| Formula | Space group | Method | Remark | Result |
|---|---|---|---|---|
| TiTa2NbC4 | P4/mmm | SevenNet-l3i5 (machine-learned potential) | - | volume of the unit cell 88.50 Å³; number of atoms in the cell 8 |
| Li2HfWS6 | R3 | PBE | - | unit cell volume (hexagonal axes) 589.1 Å³; number of formula units Z 3 |
| Cd2SiO4 | P-3m1 | SOGGA | - | volume of the conventional unit cell (14 atoms) 183.9 Å³ |
| HfTa5N6 | P-6m2 | MACE-MPA-0 (machine-learned potential) | - | unit cell volume (12 atoms) 130.4 Å³ |
| NaGaTe2 | I-42d | PBE | - | unit cell volume (Z = 4) 562.9 Å³; volume per atom 35.18 Å³ |
| rock-salt AlAs | Fm-3m | PBEsol+D3 | - | volume of the conventional unit cell (Z = 4) 142.6 Å³; volume per atom 17.82 Å³ |
| BaAuInAs2 | P3m1 | MACE-MPA-0 (machine-learned potential) | - | cell volume V 142.6 Å³; number of formula units Z 1 |
| LaGdLu2Co4Si4 | Imm2 | HISS | doubtful: the cell isn't fully relaxed | unit cell volume (Z = 2) 440.7 Å³; volume per atom 18.36 Å³ |
| Ga3AlO6 | R3 | SevenNet-0 (machine-learned potential) | - | unit cell volume (hexagonal axes) 292.0 Å³; number of formula units Z 3 |
| L12 NiAu3 | Pm-3m | MACE-MPA-0 (machine-learned potential) | - | volume of the unit cell (4 atoms) 65.39 Å³ |
| BaAcAgS3 | Cmcm | r²SCAN+rVV10 | - | cell volume 653.3 Å³; number of formula units Z 4 |
| Bi2Ge2Te5 | P-3m1 | LDA | - | unit cell volume 263.2 Å³; number of formula units Z 1 |